Simulation summary

cubic Pd-Al-Sn compound Pd2Al3Sn in Pn-3m, No. 224 | DFT-r2SCAN (remark: doubtful) | E_mix (ref. PdAl2 and PdSn2, both Fm-3m) 13.11 meV atom⁻¹